compound & space group & case & method & remark & result & expt. \\
\hline
2H-tungsten diselenide & No. 194 & N at the Se position, optimal growth conditions for forming the defect & r2SCAN+rVV10 with HSE06 band edges & - & formation energy with Fermi level in mid gap 0.99 eV & - \\
InNaI$_2$ & No. 160 & - & r2SCAN+rVV10 & - & field gradient Vzz (Na) 0.012 ×10²¹ V/m²; field gradient's asymmetry (Na) 0.00; quadrupole coupling size (Na) 0.030 MHz; highest NQR line (Na) 0.015 MHz; field gradient Vzz (In) -2.44 ×10²¹ V/m²; field gradient's asymmetry (In) 0.00 & - \\
MgSiAsP & No. 24 & - & r2SCAN with spin–orbit coupling & - & undoped Seebeck coefficient (a, 900 K) -396 μV/K; undoped Seebeck coefficient (b, 900 K) -404 μV/K; undoped Seebeck coefficient (c, 900 K) -426 μV/K & - \\
Pt$_3$Si & No. 140 & - & PET-OMat-S (machine-learned potential) & - & volume 15.0 Å³ per atom & - \\
ScCuSrSe$_3$ & No. 11 & Ni at the Sc position, optimal growth conditions for forming the defect & r2SCAN with HSE06 band edges & further charges may be stable & formation energy with Fermi level in mid gap 0.58 eV & - \\
In$_2$Mg$_2$Ca & No. 139 & - & r2SCAN & - & width of hyperbolic range 0.07 eV; mean interband ε2 from 800 to 2500 nm 19 & - \\
double perovskite MoZnBa$_2$O$_6$ & - & Zn-on-Ba antisite & r2SCAN with HSE06 band edges & - & zero phonon line (electron capture at charge +1) 2.67 eV; relaxation energy (electron capture at charge +1) 0.63 eV; mean phonon energy (electron capture at charge +1) 62 meV; lower bound on the Huang Rhys factor (electron capture at charge +1) 10.2; classical barrier to nonradiative capture (electron capture at charge +1) 1.65 eV; emission peak if radiative (electron capture at charge +1) 2.04 eV & - \\
ordered Hf$_{0.2}$Zr$_{0.8}$ & No. 87 & - & PET-OMat-S (machine-learned potential) & - & elastic constant C44 41.37 GPa; Poisson's ratio (Hill average) 0.341; longitudinal speed of sound in a polycrystal 4.008 km/s; transverse speed of sound in a polycrystal 1.967 km/s; elastic Debye temperature 231.1 K & - \\
Co$_6$La$_{12}$Ca & No. 204 & - & r2SCAN & - & mean spins within spheres (Co) 0.82 μB & - \\
ordered inverse spinel magnesium orthostannate & No. 91 & at T = 300 K & r2SCAN & - & lattice thermal conductivity (a) 17 W/(m K); lattice thermal conductivity (b) 17 W/(m K); lattice thermal conductivity (c) 18 W/(m K) & - \\
germanium (Ge) & - & Al–As defect pair (Al$_{\mathrm{Ge}}$–As$_{\mathrm{Ge}}$) & r2SCAN & - & lowest energy found relative to the nearest pair (charge 0, 4.01 Å apart) 0.36 eV; lowest energy found relative to the nearest pair (charge 0, 4.71 Å apart) 0.41 eV; lowest energy found relative to the nearest pair (charge 0, 5.68 Å apart) 0.43 eV & - \\
SnPdSrGe$_2$ & No. 107 & - & r2SCAN & - & wavelength (dip in reflectance) 600 nm; reflectance (dip in reflectance) 50 % & - \\
LiNa$_3$Cl$_3$Br & No. 123 & - & LDA & - & hole mass (harmonic mean over directions) 1.144 m_e & - \\
Al$_3$InZn$_2$Se$_8$ & No. 5 & start: r²SCAN & GW (G0W0@r2SCAN) & - & theoretical band gap 3.20 eV & - \\
HfTiO4 & P-421m & +1% biaxial strain in the (001) plane & HSE06 & - & theoretical band gap 3.86 eV & HfTiO4 (orthorhombic, Pbcn): optical gap = 3.42 eV (nanostructure, nanocrystalline sputtered film, allowed indirect transition, optical transmission) \\
ordered InSb$_{0.5}$As$_{0.5}$ & No. 8 & - & PET-OMat-S (machine-learned potential) & - & formation energy -0.15 eV per atom & - \\
Cd$_5$MgS$_2$Te$_4$ & No. 156 & 6 GPa & GW (G0W0@r2SCAN) & - & theoretical band gap 1.26 eV & - \\
Eu$_2$Cs$_3$F$_9$ & No. 164 & (0001) face & r2SCAN+rVV10 & - & surface ionization energy 5.77 eV & - \\
SnPbCl$_2$F$_4$ & No. 8 & - & r2SCAN+rVV10 & - & shear modulus 13 GPa; Young's modulus 35 GPa & - \\
Np$_2$SrNa$_2$O$_7$ & No. 139 & - & r2SCAN & - & electron density of states mass 11 m_e; effective density of conduction states at 300 K 9.8e+20 per cm³; distance to the next conduction band of its spin 0.02 eV; hole mass 3.1 m_e; hole density of states mass 4.1 m_e; effective density of valence states at 300 K 2.1e+20 per cm³ & - \\
MoAg$_6$Br$_{12}$ & No. 148 & - & r2SCAN+rVV10 & - & nearest neighbours (Mo–Br) 2.50 Å; nearest neighbours (Ag–Br) 2.66 Å & - \\
C$_{20}$H$_{12}$N$_6$O$_2$ & No. 14 & - & r2SCAN+rVV10 & - & distance to the next valence band 0.00 eV & - \\
magnesium tetraphosphide (MgP$_4$) & No. 14 & - & r2SCAN & - & magnetic moment 0.00 μB per atom & - \\
AlZn$_3$Ba$_3$ & No. 63 & - & r2SCAN & - & interband ε2 (0.5 eV) 72; interband ε2 (0.75 eV) 51; interband ε2 (1 eV) 38; interband ε2 (1.25 eV) 29; interband ε2 (1.5 eV) 22; interband ε2 (2 eV) 14 & - \\